Crystal & Space group & Functional & Result \\
\hline
PtNi₄ & #87 & SevenNet-0 (machine-learned potential) & cell volume (10 atoms) 118.4 Å³ \\
NbRuCuAl & #216 & r2SCAN-L & cell volume 232.7 Å³; number of formula units Z 4 \\